[r2SCAN] Li2SnF6 (lithium tin fluoride) (space group P42/mnm): conventional cell volume (18 atoms) = 199.6 Å³, volume per atom = 11.09 Å³
[r2SCAN] CsCl-type ScAg: conventional cell volume = 39.92 Å³, number of formula units Z = 1, volume per atom = 19.96 Å³
[GFN1-xTB (tight binding)] GaAlP2 (gallium aluminum phosphide) (space group P-4m2): conventional cell volume = 87.69 Å³, number of atoms in the cell = 4
[r2SCAN] Ti7Nb2 (space group P-62m): conventional cell volume (Z = 1) = 155.9 Å³
[r2SCAN+rVV10] ZnTiSb2O6 (space group P21/c): conventional cell volume (20 atoms) = 236.4 Å³
[MACE-MPA-0 (machine-learned potential)] SiO2 (space group Cc): conventional cell volume (24 atoms) = 379.9 Å³
[LDA] defect chalcopyrite HgGa2S4 (space group I-4): conventional cell volume = 302.3 Å³, number of formula units Z = 2, volume per atom = 21.59 Å³
[r2SCAN] Mg2Be2SSe3 (space group P3m1): conventional cell volume = 166.1 Å³, number of atoms in the cell = 8, volume per atom = 20.77 Å³
[r2SCAN+U] Sr2BiFeO6 (strontium bismuth iron oxide) (space group I4/m): conventional cell volume = 264.6 Å³, number of formula units Z = 2
[r2SCAN+rVV10] tetragonal GeS2 (space group I-42d): conventional cell volume (12 atoms) = 279.2 Å³, volume per atom = 23.27 Å³
[r2SCAN+U] K2Ni2F9 (potassium nickel fluoride) (space group P3m1): conventional cell volume (Z = 1) = 183.3 Å³, volume per atom = 14.10 Å³
[r2SCAN] Cu2Cl3 (copper chloride) (space group Cc): conventional cell volume (Z = 4) = 442.2 Å³
[PBEsol] ScAlN2 (scandium aluminum nitride) (space group I41/amd): conventional cell volume = 158.0 Å³, number of formula units Z = 4
[r2SCAN] PaNbN2 (space group Pnma): conventional cell volume = 207.5 Å³, number of atoms in the cell = 16
[r2SCAN] Ca2DyNbO6 (calcium dysprosium niobium oxide) (space group Pc): conventional cell volume (20 atoms) = 260.0 Å³
[r2SCAN] intermetallic PdSn4 (space group P3121): conventional cell volume = 366.4 Å³, number of formula units Z = 3
[PET-OMat-S+D3(BJ) (machine-learned potential)] In2TeSe (space group P-6m2): conventional cell volume = 258.8 Å³, number of formula units Z = 2, volume per atom = 32.35 Å³
[r2SCAN+rVV10] C18H10O4 (space group P-1): conventional cell volume = 308.2 Å³, number of formula units Z = 1
[PBE] B3 MgO: conventional cell volume (Z = 4) = 97.81 Å³, volume per atom = 12.23 Å³
[LDA] beta-LiAl (space group Fd-3m): conventional cell volume (16 atoms) = 245.6 Å³
[r2SCAN+rVV10] intermetallic Ca8Pd5AuZn2 (space group Fmm2): conventional cell volume (64 atoms) = 1531 Å³
[r2SCAN+rVV10] TlPSeS2 (space group Immm): conventional cell volume = 504.2 Å³, number of formula units Z = 4
[HSE06+D3] ZnInIO6 (space group P42nm): conventional cell volume (18 atoms) = 206.1 Å³
[PET-OMat-S (machine-learned potential)] HfZrVN3 (hafnium zirconium vanadium nitride) (space group P3m1): conventional cell volume (Z = 1) = 65.78 Å³